DFT results

When TiMoB2 (Pmc21) is calculated with r²SCAN, the energy above hull (E_hull) is 7 meV atom⁻¹, the atomization energy per atom is 6.53 eV/atom, the D(EF) is 0.16 per eV per atom, the bare Sommerfeld coefficient is 1.48 mJ/(mol K²) and the crystal density is 6.68 g/cm^3.
When Sc14HfIn (P4/mmm) is calculated with r²SCAN, the energy above hull (E_hull) is 92 meV atom⁻¹, the atomization energy per atom is 4.08 eV/atom, the D(EF) is 1.26 per eV per atom, the bare Sommerfeld coefficient is 47.4 mJ/(mol K²), the crystal density is 3.91 g/cm^3 and the heat of formation with spin-orbit effects included is -0.005 eV/atom.
When MnPt3Zn2 (P4/mmm) is calculated with r²SCAN, the energy above hull (E_hull) is 2 meV atom⁻¹, the atomization energy per atom is 4.54 eV/atom, the D(EF) is 0.23 per eV per atom, the bare Sommerfeld coefficient is 3.30 mJ/(mol K²), the crystal density is 14.88 g/cm^3 and the heat of formation with spin-orbit effects included is -0.644 eV/atom.
We ran r²SCAN on Sc2Ti2Sn2N (I4/mmm) and found that its energy above hull (E_hull) is 0.0 meV atom⁻¹, its atomization energy per atom is 5.15 eV/atom, its D(EF) is 0.68 per eV per atom, its bare Sommerfeld coefficient is 11.20 mJ/(mol K²), its crystal density is 5.61 g/cm^3 and its heat of formation with spin-orbit effects included is -1.047 eV/atom.
We ran r²SCAN on Ta5CrRu4 (P4/mmm) and found that its energy above hull (E_hull) is 44 meV atom⁻¹, its atomization energy per atom is 7.17 eV/atom, its D(EF) is 0.42 per eV per atom, its bare Sommerfeld coefficient is 9.9 mJ/(mol K²), its crystal density is 14.54 g/cm^3 and its heat of formation with spin-orbit effects included is -0.338 eV/atom.
When LaV2Fe9 (R-3m) is calculated with r²SCAN, the energy above hull (E_hull) is 163 meV atom⁻¹, the atomization energy per atom is 4.53 eV/atom, the D(EF) is 0.74 per eV per atom, the bare Sommerfeld coefficient is 20.9 mJ/(mol K²) and the crystal density is 7.26 g/cm^3.
When Ta11O2 (P1) is calculated with r²SCAN, the energy above hull (E_hull) is 67 meV atom⁻¹, the atomization energy per atom is 7.78 eV/atom, the D(EF) is 0.60 per eV per atom, the bare Sommerfeld coefficient is 18.5 mJ/(mol K²), the crystal density is 16.05 g/cm^3 and the heat of formation with spin-orbit effects included is -0.614 eV/atom.
We ran r²SCAN on Sc3SiC (Pm-3m) and found that its energy above hull (E_hull) is 0.0 meV atom⁻¹, its atomization energy per atom is 5.65 eV/atom, its D(EF) is 0.47 per eV per atom, its bare Sommerfeld coefficient is 5.50 mJ/(mol K²) and its crystal density is 3.37 g/cm^3.
When RbKGa2Pb2 (P4mm) is calculated with r²SCAN, the energy above hull (E_hull) is 80 meV atom⁻¹, the atomization energy per atom is 2.36 eV/atom, the D(EF) is 0.22 per eV per atom, the bare Sommerfeld coefficient is 3.06 mJ/(mol K²), the crystal density is 5.69 g/cm^3 and the heat of formation with spin-orbit effects included is -0.230 eV/atom.
When Fe4NiRh (C2/m) is calculated with r²SCAN, the energy above hull (E_hull) is 46 meV atom⁻¹, the atomization energy per atom is 4.89 eV/atom, the D(EF) is 0.80 per eV per atom, the bare Sommerfeld coefficient is 11.28 mJ/(mol K²) and the crystal density is 8.69 g/cm^3.
We ran r²SCAN on Hf6PtAs2 (P-62m) and found that its energy above hull (E_hull) is 40 meV atom⁻¹, its atomization energy per atom is 6.36 eV/atom, its D(EF) is 0.53 per eV per atom, its bare Sommerfeld coefficient is 11.25 mJ/(mol K²), its crystal density is 13.43 g/cm^3 and its heat of formation with spin-orbit effects included is -0.858 eV/atom.
When Sc3Ru (Immm) is calculated with r²SCAN, the energy above hull (E_hull) is 34 meV atom⁻¹, the atomization energy per atom is 4.95 eV/atom, the D(EF) is 0.83 per eV per atom, the bare Sommerfeld coefficient is 7.84 mJ/(mol K²) and the crystal density is 4.81 g/cm^3.
When CoRhAl2 (P4/mmm) is calculated with r²SCAN, the energy above hull (E_hull) is 8 meV atom⁻¹, the atomization energy per atom is 5.18 eV/atom, the D(EF) is 0.22 per eV per atom, the bare Sommerfeld coefficient is 2.08 mJ/(mol K²) and the crystal density is 7.27 g/cm^3.
We ran r²SCAN on Mg4Cu (I4/m) and found that its energy above hull (E_hull) is 44 meV atom⁻¹, its atomization energy per atom is 2.16 eV/atom, its D(EF) is 0.30 per eV per atom, its bare Sommerfeld coefficient is 3.60 mJ/(mol K²) and its crystal density is 2.75 g/cm^3.
We ran r²SCAN on Ca3Pd4Zn4 (Immm) and found that its energy above hull (E_hull) is 74 meV atom⁻¹, its atomization energy per atom is 3.16 eV/atom, its D(EF) is 0.38 per eV per atom, its bare Sommerfeld coefficient is 9.8 mJ/(mol K²) and its crystal density is 6.08 g/cm^3.
When Co2SnGe (P21/c) is calculated with r²SCAN, the energy above hull (E_hull) is 98 meV atom⁻¹, the atomization energy per atom is 4.10 eV/atom, the D(EF) is 0.63 per eV per atom, the bare Sommerfeld coefficient is 5.92 mJ/(mol K²), the crystal density is 8.81 g/cm^3 and the heat of formation with spin-orbit effects included is 0.046 eV/atom.
When Na3Tl2CaO6 (C2/m) is calculated with r²SCAN, the energy above hull (E_hull) is 54 meV atom⁻¹, the atomization energy per atom is 3.70 eV/atom, the D(EF) is 0.39 per eV per atom, the bare Sommerfeld coefficient is 11.2 mJ/(mol K²), the crystal density is 6.31 g/cm^3 and the heat of formation with spin-orbit effects included is -1.477 eV/atom.
When SrPtAuBi2 (P21/m) is calculated with r2SCAN+rVV10, the energy above hull (E_hull) is 84 meV atom⁻¹, the atomization energy per atom is 3.92 eV/atom, the D(EF) is 0.39 per eV per atom, the bare Sommerfeld coefficient is 4.65 mJ/(mol K²), the crystal density is 11.23 g/cm^3 and the heat of formation with spin-orbit effects included is -0.474 eV/atom.
When Sr2Cu3Zn2 (C2/m) is calculated with r²SCAN, the energy above hull (E_hull) is 71 meV atom⁻¹, the atomization energy per atom is 2.70 eV/atom, the D(EF) is 0.50 per eV per atom, the bare Sommerfeld coefficient is 8.26 mJ/(mol K²) and the crystal density is 5.67 g/cm^3.
When MoPt2Ag (P4/mmm) is calculated with r²SCAN, the energy above hull (E_hull) is 48 meV atom⁻¹, the atomization energy per atom is 5.21 eV/atom, the D(EF) is 0.56 per eV per atom, the bare Sommerfeld coefficient is 5.28 mJ/(mol K²), the crystal density is 15.73 g/cm^3 and the heat of formation with spin-orbit effects included is -0.231 eV/atom.
When RuTa3S8 (Imm2) is calculated with r2SCAN+rVV10, the energy above hull (E_hull) is 50 meV atom⁻¹, the atomization energy per atom is 5.74 eV/atom, the D(EF) is 0.28 per eV per atom, the bare Sommerfeld coefficient is 8.0 mJ/(mol K²), the crystal density is 6.59 g/cm^3 and the heat of formation with spin-orbit effects included is -1.039 eV/atom.
When Sr3Al2SnSi (Imm2) is calculated with r²SCAN, the energy above hull (E_hull) is 15 meV atom⁻¹, the atomization energy per atom is 3.46 eV/atom, the D(EF) is 0.28 per eV per atom, the bare Sommerfeld coefficient is 4.69 mJ/(mol K²), the crystal density is 3.67 g/cm^3 and the heat of formation with spin-orbit effects included is -0.536 eV/atom.
When Nb3Rh2Ir3 (Immm) is calculated with r²SCAN, the energy above hull (E_hull) is 62 meV atom⁻¹, the atomization energy per atom is 6.98 eV/atom, the D(EF) is 0.74 per eV per atom, the bare Sommerfeld coefficient is 14.00 mJ/(mol K²), the crystal density is 14.38 g/cm^3 and the heat of formation with spin-orbit effects included is -0.538 eV/atom.
When Mg4Pd3Pt (R-3m) is calculated with r²SCAN, the energy above hull (E_hull) is 1 meV atom⁻¹, the atomization energy per atom is 3.88 eV/atom, the D(EF) is 0.36 per eV per atom, the bare Sommerfeld coefficient is 6.80 mJ/(mol K²), the crystal density is 8.13 g/cm^3 and the heat of formation with spin-orbit effects included is -0.759 eV/atom.
When TmFe2Si2 (I4/mmm) is calculated with r²SCAN, the energy above hull (E_hull) is 0.0 meV atom⁻¹, the D(EF) is 0.29 per eV per atom, the bare Sommerfeld coefficient is 3.35 mJ/(mol K²), the crystal density is 7.37 g/cm^3 and the net non-4f magnetic moment is 4.97 μB per formula unit.
When CeNi4B (P6/mmm) is calculated with r²SCAN, the energy above hull (E_hull) is 8 meV atom⁻¹, the atomization energy per atom is 5.22 eV/atom, the D(EF) is 0.78 per eV per atom, the bare Sommerfeld coefficient is 11.04 mJ/(mol K²) and the crystal density is 8.64 g/cm^3.
We ran r²SCAN on CoRhPd4 (C2/m) and found that its energy above hull (E_hull) is 79 meV atom⁻¹, its atomization energy per atom is 4.37 eV/atom, its D(EF) is 0.88 per eV per atom, its bare Sommerfeld coefficient is 12.42 mJ/(mol K²) and its crystal density is 11.38 g/cm^3.
We ran r²SCAN on TiW7 (Im-3m) and found that its energy above hull (E_hull) is 7 meV atom⁻¹, its atomization energy per atom is 7.62 eV/atom, its D(EF) is 0.31 per eV per atom, its bare Sommerfeld coefficient is 5.92 mJ/(mol K²), its crystal density is 17.51 g/cm^3 and its heat of formation with spin-orbit effects included is -0.050 eV/atom.
We ran r²SCAN on BaCa2Au3 (Cmmm) and found that its energy above hull (E_hull) is 67 meV atom⁻¹, its atomization energy per atom is 3.51 eV/atom, its D(EF) is 0.62 per eV per atom, its bare Sommerfeld coefficient is 8.76 mJ/(mol K²), its crystal density is 8.56 g/cm^3 and its heat of formation with spin-orbit effects included is -0.762 eV/atom.
We ran r²SCAN on Na3CdF6 (R-3) and found that its energy above hull (E_hull) is 34 meV atom⁻¹, its atomization energy per atom is 3.45 eV/atom, its D(EF) is 0.66 per eV per atom, its bare Sommerfeld coefficient is 15.5 mJ/(mol K²) and its crystal density is 3.37 g/cm^3.
When Sn4TeSe3 (Pm) is calculated with r2SCAN+rVV10, the energy above hull (E_hull) is 41 meV atom⁻¹, the atomization energy per atom is 3.45 eV/atom, the D(EF) is 0.006 per eV per atom, the bare Sommerfeld coefficient is 0.120 mJ/(mol K²), the crystal density is 6.15 g/cm^3 and the heat of formation with spin-orbit effects included is -0.378 eV/atom.
When Mg4Ga5Al2 (P2/m) is calculated with r²SCAN, the energy above hull (E_hull) is 78 meV atom⁻¹, the atomization energy per atom is 2.62 eV/atom, the D(EF) is 0.38 per eV per atom, the bare Sommerfeld coefficient is 9.9 mJ/(mol K²) and the crystal density is 4.13 g/cm^3.